DFT results

[r²SCAN+rVV10] amorphous C0.51H0.49 (1.513 g/cc) (remark: a learned potential made the glass): vibrational entropy at 300 K = 0.764 k_B per atom, zero-point energy = 234 meV/atom
[r²SCAN+rVV10] amorphous B60H34Si6 at 1.976 g/cm³ (remark: a learned potential made the glass): vibrational entropy at 300 K = 0.754 k_B per atom, zero-point energy = 169 meV/atom
[r²SCAN+rVV10] amorphous HfO2-Lu2O3-ZrO2 (37.3 mol% ZrO2 and 20.5 mol% Lu2O3, balance HfO2) (remark: a learned potential made the glass): vibrational entropy at 300 K = 2.50 k_B per atom, zero-point energy = 64.6 meV/atom
[r2SCAN] amorphous Fe72Si15Zr13 (remark: a learned potential made the glass): vibrational entropy at 300 K = 3.52 k_B per atom, zero-point energy = 38.2 meV/atom